First-principles data

DFT-PBE predicts that C15 Zn₂Hf (Fd-3m, cubic) has a net magnetic moment of 0.76 μB/formula unit.
r2SCAN+rVV10 predicts that CuBaBr₃ (P2₁/c, monoclinic) has a net magnetic moment of 0.00 μB/formula unit.